Computed values

formula & space group & theory & largest thickness-shear coupling k² [%] & highest transverse thin-film piezoelectric coefficient e_31,f [C/m2] & (e_31,f²/ε)_max [GPa] \\
\hline
TiSrGe2O7 & C2 & r2SCAN & 4.0 & 1.07 & 7.0 \\
ordered GaAs0.25P0.75 & P-43m & r2SCAN & 0.4 & 0.17 & 0.3 \\